First-principles data

[r2SCAN] Hf₂CuIn (space group I4/mmm, tetragonal): density of electronic states at εF = 0.54 per eV per atom
[r2SCAN] HfFe₄As₂ (space group P4₂/mnm, tetragonal): Hf 5d PDOS at EF (states/eV/Hf atom) = 0.42, Fe 3d PDOS at EF (states/eV/Fe atom) = 0.78, As 4s PDOS at EF (states/eV/As atom) = 0.017, As 4p PDOS at EF (states/eV/As atom) = 0.12
[r2SCAN] CaRhAl₁₁ (space group C2/m, monoclinic): Ca 3d PDOS at EF (states/eV/Ca atom) = 0.26, Rh 4d PDOS at EF (states/eV/Rh atom) = 0.37, Al 3p PDOS at EF (states/eV/Al atom) = 0.23
[r2SCAN+rVV10] BaLaCu₂Sb₂ (space group P-3m1, trigonal): average QTAIM atomic volume of Ba = 28.6 Å³, average QTAIM atomic volume of La = 23.2 Å³, average QTAIM atomic volume of Cu = 19.4 Å³, average QTAIM atomic volume of Sb = 34.4 Å³
[BEEF-vdW] AlInSSe₂ (space group Cc, monoclinic): hole effective mass (harmonic mean over directions) = 0.869 mₑ, modulus of rigidity (Hill average) = 15.16 GPa, VRH Young's modulus = 37.02 GPa, largest normal-mode wavenumber at the simulation cell's Brillouin-zone center = 474.2 cm^-1, energy relative to the composition-weighted average of Al₂SSe₂ and In₂SSe₂ in their Cc forms = 3.338 meV/atom, Voigt-Reuss-Hill Poisson ratio ν_VRH = 0.221
[LDA] C₂H₃CuClN (space group P2₁/m, monoclinic): volume = 11.1 Å^3/atom
[r2SCAN] MgLi₂SiSe₄ (space group I-42m, tetragonal): absorption edge at α = 10 μm⁻¹ = 3.765 eV, reflectance at 589 nm = 16.07 %, real refractive index (589 nm) = 2.338, imaginary part of the refractive index at 589 nm = 0.000, real refractive index (193 nm) = 2.607, imaginary part of the refractive index at 193 nm = 1.178
[r2SCAN] Zn₂(O₂)(SeO₄)₂ (space group P2₁/c, monoclinic): energy above the hull (EAH) = 46 meV/atom, cohesive energy Ec = 3.45 eV atom⁻¹, mass density = 3.66 g/cc
[HSE06 with r2SCAN's spin-orbit shift] vertical MoSi₂N₄/PtSSe heterostructure of monolayers: computed energy gap of the bottom layer = 2.111 eV, computed energy gap of the top layer = 2.396 eV
[HSE06] Bi₂(SeO₃)₃ (space group P2₁/c, monoclinic), n-type carriers: Seebeck coefficient at 600 K and a carrier concentration of 1e+18 cm⁻³ = -690 μV/K, Seebeck coefficient at 600 K and a carrier concentration of 1e+19 cm⁻³ = -492 μV/K, Seebeck coefficient at 600 K and a carrier concentration of 1e+20 cm⁻³ = -294 μV/K, Seebeck coefficient at 600 K and a carrier concentration of 1e+21 cm⁻³ = -103 μV/K
[PET-OMAD-S (machine-learned potential)] Ti₃Ir (space group Cmcm, orthorhombic): heat of formation = -0.57 eV atom⁻¹
[HSE06 + SOC] Na3TaF8 (space group C2/c), holes (remark: The holes are so heavy that they may hop rather than move in bands, which the calculation assumes): Seebeck coefficient at 300 K and a carrier concentration of 1e+18 cm⁻³ = 787 μV/K, Seebeck coefficient at 300 K and a carrier concentration of 1e+19 cm⁻³ = 589 μV/K, Seebeck coefficient at 300 K and a carrier concentration of 1e+20 cm⁻³ = 390 μV/K, Seebeck coefficient at 300 K and a carrier concentration of 1e+21 cm⁻³ = 193 μV/K
[r2SCAN+rVV10] Ga2(SO4)(TeO3)(OH)2 (space group P21/m): computed Eg (monolayer) = 3.50 eV, computed minimum direct band gap of the monolayer = 3.53 eV, computed SOC-included band gap Eg of the monolayer = 3.38 eV
[PBEsol] Ba₂ZrTiN₄ (space group I-4, tetragonal), in the unit cell of Ba₂HfZrN₄: lowest zone-centre optic mode frequency (negative when imaginary) = 81.16 cm^-1, mean electronic dielectric constant ε∞ = 7.276, n_avg (long-wavelength limit, mean over directions) = 2.697, double refraction (ne − no) = -0.127
[r2SCAN] HfCuB (space group Cmcm, orthorhombic): DOS at EF with SOC = 0.23 per eV per atom, atomization energy per atom with SOC = 5.97 eV atom⁻¹
[r2SCAN] TcOs (space group P-6m2, hexagonal): first-neighbor distance r(Tc–Os) = 2.68 Å
[r2SCAN] Hf₃Mo₂Au (space group P4/mmm, tetragonal): Hf 5d electron count per atom (filled states) = 3.0, EF-referenced center of mass of the occupied Hf 5d partial DOS = -1.91 eV, Mo 4d electron count per atom (filled states) = 5.4, EF-referenced center of mass of the occupied Mo 4d partial DOS = -1.54 eV, Au 5d electron count per atom (filled states) = 9.5, EF-referenced center of mass of the occupied Au 5d partial DOS = -5.51 eV
[r2SCAN] Sc₆AsP₂S₃ (space group C2/m, monoclinic) (remark: metallic, and in good metals electrons carry most of the heat): ratio of bulk to shear moduli (K/G) = 1.44, longitudinal elastic wave velocity (vl) = 7.15 km s⁻¹, vt = 4.29 km s⁻¹, vm = 4.75 km s⁻¹, Debye temperature θD = 534 K, minimum lattice thermal conductivity κ_min = 1.2 W m⁻¹ K⁻¹
[HSE06] Mg₂Sn₂AsP₃(0 0 1) (space group C2, monoclinic), outermost layer a half layer of As, subsurface Mg, from the bulk band edges: surface electron affinity = 3.13 eV
[r2SCAN] YCo4Sb2 (space group P42/mnm): ρλ along the worst axis = 57.1 ×10⁻¹⁶ Ω m², charge-current spin polarization Pj = 57 %
[PBEsol] SrPtTeO₆ (space group P312, trigonal), (0001)-plane biaxial strain: -3%: volume = 13.8 Å^3/atom
[r2SCAN] LiCaPt2Si2 (space group P-3m1): ηQ(Si) = 0.00
[r2SCAN+rVV10] antiperovskite Sr₃SbN: rms atomic displacement of strontium per Cartesian direction at 298 K = 0.113 Å, rms atomic displacement of antimony per Cartesian direction at 298 K = 0.098 Å, rms atomic displacement of nitrogen per Cartesian direction at 298 K = 0.086 Å
[r2SCAN] YSc2S2 (space group R-3m): Y 4d PDOS at EF (states/eV/Y atom) = 0.44, Sc 3d PDOS at EF (states/eV/Sc atom) = 1.40, S 3p PDOS at EF (states/eV/S atom) = 0.075
[r2SCAN+U] Rb₂KFeF₆ (space group Fm-3m, cubic) (remark: has imaginary modes): largest imaginary phonon frequency = -56 cm^-1, maximum phonon frequency = 542 cm^-1, highest LO phonon frequency at Γ = 542 cm^-1
[optB86b-vdW] Ca₂Sn (space group Fm-3m, cubic), in the unit cell of Ca₂Ge: lowest zone-centre optic mode frequency (negative when imaginary) = 182.2 cm^-1
[HSE06] Na₂TlGaSe₄ (space group I-42m, tetragonal): computed band gap = 1.99 eV
[r2SCAN with HSE06 band edges] SrCu₂O₂ (space group I4₁/amd, tetragonal), F_O center, in the growth environment that most promotes this defect: formation energy at the VBM for charge state +1 = 1.11 eV, formation energy at the VBM for charge state 0 = 3.03 eV, formation energy at the VBM for charge state -1 = 5.13 eV
[r2SCAN+rVV10] Li₃Sc₃TiTe₈ (space group R-3m, rhombohedral): energy above the hull (EAH) = 39 meV/atom, cohesive energy Ec = 4.07 eV atom⁻¹, mass density = 5.07 g/cc, ΔEf with SOC = -1.235 eV atom⁻¹
[r2SCAN+rVV10] C₁₀H₉Cl₂HgN₃ (space group P-1, triclinic): heat of formation = -0.12 eV atom⁻¹
[r2SCAN] Heusler Ru₂MnSi: maximum phonon frequency = 371 cm^-1, average phonon frequency = 231 cm^-1, Debye temperature ΘD based on the mean phonon frequency ⟨ω⟩ = 443 K, width of the widest forbidden frequency range between phonon bands = 0 cm^-1, zero-point energy correction = 42.9 meV/atom, specific heat capacity at constant volume cV (T = 298 K) = 0.313 kJ/(kg K)
[r2SCAN+U] Mn₃OF₅ (space group Cm, monoclinic): average QTAIM charge of Mn = 1.75 e, average QTAIM charge of O = -1.18 e, average QTAIM charge of F = -0.81 e